DFT results

Tl2O (space group R-3m), isolated sheet, 4 layers | r2SCAN+rVV10 | cleavage energy 0.39 J/m²
InBiSe3 (space group P2_1/m), isolated sheet, 2 layers | PET-OMat-S+D3(BJ) (machine-learned potential) | cleavage energy 0.37 J/m²
HfNI (space group R-3m), isolated sheet, 2 layers | PET-OMat-S+D3(BJ) (machine-learned potential) | cleavage energy 0.39 J/m²
NbGaS2Se2 (space group Pm), isolated sheet, 2 layers | PBE+D3(BJ) | cleavage energy 0.43 J/m²
ordered GeS0.5Se0.5 (space group Pmc2_1), isolated sheet, 2 layers | rev-vdW-DF2 | cleavage energy 0.49 J/m²
hexagonal MoTe2, isolated sheet, 2 layers | DFT (LDA) | cleavage energy 0.24 J/m²
TiZrHf2N4Br4 (space group Fmm2), isolated sheet, 1 layer | r2SCAN+D3(BJ) | cleavage energy 0.25 J/m²
IrBr3 (space group C2/m), isolated sheet, 1 layer | SevenNet-0+D3(BJ) (machine-learned potential) | cleavage energy 0.29 J/m²
CuClBr (space group Cm), isolated sheet, 5 layers | PBE+D3(BJ) | cleavage energy 0.27 J/m²
Pb3SnO4 (space group I4mm), isolated sheet, 1 layer | rev-vdW-DF2 | cleavage energy 0.33 J/m²
PbMgO2 (space group P4mm), isolated sheet, 1 layer | PBE+D3(BJ) | cleavage energy 0.32 J/m²
Bi4AsTe4Cl (space group C2/m), isolated sheet, 2 layers | PBE+D3(BJ) | cleavage energy 0.46 J/m²
α-SnO (space group P4/nmm), sheet, 2 layers | PBE+D3(BJ) | cleavage energy 0.57 J/m²
WMoSe4 (space group Pmma), sheet, 2 layers | PBE+D3(BJ) | cleavage energy 0.58 J/m²
SnHfS2Se2 (space group C2/m), isolated sheet, 2 layers | PBE+D3(BJ) | cleavage energy 0.37 J/m²
VF4 (space group P2_1/c), isolated sheet, 1 layer | PBE+D3(BJ) | cleavage energy 0.17 J/m²